DFT results

According to r²SCAN+U+rVV10, Cu6Tc5O16 [C2] has a conventional cell volume of 749.0 Å³ and a number of formula units Z of 2. According to GGA-PBEsol, BaAl2ZrO6 [R32, #155] has a conventional cell volume (hexagonal axes, Z = 3) of 322.3 Å³.